silicon dioxide (P-3m1, #164); optB88-vdW; volume of the conventional unit cell: 28.08 Å³; number of atoms in the cell: 3
Pb3S2Se (Cmcm, #63); PET-OMAD-S (machine-learned potential); volume of the conventional unit cell: 639.4 Å³; number of atoms in the cell: 24
Ag4CuIn (P3m1); PBEsol; volume of the conventional unit cell: 100.8 Å³; number of formula units Z: 1
BaLuScO4 (Cmcm, #63); r2SCAN; volume of the conventional unit cell: 397.9 Å³; number of formula units Z: 4